First-principles data

Formula & Symmetry & Theory & Remark & Result \\
\hline
columbite-type SnO2 & - & AM05 & - & cell volume 143.9 Å³; number of atoms in the cell 12 \\
hexagonal Ca2AgCuAs2 (calcium silver copper arsenide) & P-6m2 & AM05 & - & cell volume (Z = 1) 123.9 Å³ \\
monoclinic Ga7C (gallium carbide) & C2/m & DFT-r2SCAN & - & cell volume (160 atoms) 2966 Å³; volume per atom 18.54 Å³ \\
rhombohedral InSbTe2 & R-3m & DFT-r2SCAN & - & cell volume (hexagonal axes, 12 atoms) 385.4 Å³ \\
cubic Hf-Pd-Al compound Hf6Pd7Al16 & Fm-3m & DFT-r2SCAN & - & cell volume (Z = 4) 1866 Å³; volume per atom 16.09 Å³ \\
CdY3C & Pm-3m & DFT-r2SCAN & - & cell volume (5 atoms) 120.0 Å³ \\
tetragonal Ti-Mo-Co compound Ti3MoCo2 & P4/mmm & DFT-r2SCAN & - & cell volume (6 atoms) 83.05 Å³ \\
tetragonal Ba-Ag-Ga compound BaAgGa3 & I4mm & OFR2 & - & cell volume 223.3 Å³; number of atoms in the cell 10; volume per atom 22.33 Å³ \\
monoclinic GaCl3 (gallium chloride) & P21/c & optB86b-vdW & - & cell volume (16 atoms) 431.8 Å³ \\
Ru2Co3PtAl6 & P4/mmm & PET-OMat-S (machine-learned potential) & - & cell volume (12 atoms) 154.0 Å³ \\
orthorhombic MoSb2O6 & Fmm2 & r²SCAN+D4 & - & cell volume 509.4 Å³; number of atoms in the cell 36 \\
cubic Mo2Mn2C (molybdenum manganese carbide) & Fd-3m & DFT-r2SCAN & - & cell volume (120 atoms) 1508 Å³; volume per atom 12.57 Å³ \\
L12 La3In & Pm-3m & MACE-MPA-0 (machine-learned potential) & - & cell volume (4 atoms) 130.8 Å³ \\
triclinic Mg2Fe2Ti2VO24P5 & P1 & r²SCAN+U & - & cell volume (Z = 1) 442.4 Å³ \\
orthorhombic YGaTe2 (yttrium gallium telluride) & Amm2 & DFT-r2SCAN & doubtful: this method may have relaxed the cell to another structure than the given one & cell volume (8 atoms) 214.8 Å³ \\
tetragonal BaYNiO4 (barium yttrium nickel oxide) & P4/mmm & r²SCAN+U & - & cell volume 208.7 Å³; number of atoms in the cell 14 \\
tetragonal Re-Al compound Re2Al & I4/mmm & BLYP & - & cell volume (Z = 2) 90.20 Å³ \\
rhombohedral PbGaO2 (lead gallium oxide) & R-3m & DFT-r2SCAN & - & cell volume (hexagonal axes) 169.3 Å³; number of formula units Z 3 \\
tetragonal Ta-Pt compound Ta2Pt & P4/nmm & DFT-r2SCAN & - & cell volume 102.9 Å³; number of formula units Z 2; volume per atom 17.15 Å³ \\
NbRhAl5 & P4/mmm & PET-OMAD-S (machine-learned potential) & - & cell volume (Z = 1) 111.6 Å³ \\
orthorhombic Mg-Zr-Ni compound MgZrNi2 & Amm2 & r²SCAN+rVV10 & - & cell volume (8 atoms) 125.4 Å³; volume per atom 15.68 Å³ \\
monoclinic FeLiOF2 & C2/c & r²SCAN+U & - & cell volume (40 atoms) 434.8 Å³ \\
tetragonal Y2ScInN4 (yttrium scandium indium nitride) & I-4m2 & LAK & - & cell volume 220.4 Å³; number of formula units Z 2; volume per atom 13.77 Å³ \\
BeCu2 & I4/mmm & AM05 & - & cell volume 60.56 Å³; number of formula units Z 2 \\